AlLaSSe (Pm), +1.6% biaxial strain in (001), no Poisson relaxation; hybrid DFT (HSE06); calculated lowest direct bandgap: 1.387 eV
Ni2O4Zn (I4_1/a), 600 K; r²SCAN+U; lattice component of thermal conductivity (κl): 9.7 W m-1 K-1; lattice thermal conductivity κ_pure of isotopically pure material: 9.8 W m-1 K-1; lattice thermal conductivity κL for 100 nm grains: 6.4 W m-1 K-1; lattice thermal diffusivity: 2.5 mm²/s; isochoric heat capacity per unit volume: 3.89 MJ/(m³ K); anharmonic phonon line width in % of frequency (heat-capacity-weighted average): 2.4
amorphous Si55N38O7 at 2.349 g/cm³; r²SCAN+rVV10 (remark: a learned potential made the glass); E-modulus: 138.568 GPa; average atomic coordination: 3.387; mean bond distance: 1.910 Å; energy of formation: -0.846 eV per atom; pressure: -6.229 GPa
Zr2NbMn9 (R-3m); DFT (r2SCAN) (remark: metallic, and in good metals electrons carry most of the heat); bulk/shear modulus ratio: 1.23; compressional wave velocity: 5.05 km/s; vt: 3.15 km/s; average acoustic velocity: 3.47 km/s; characteristic Debye temperature Θ: 414 K; theoretical minimum κL: 1.0 W m-1 K-1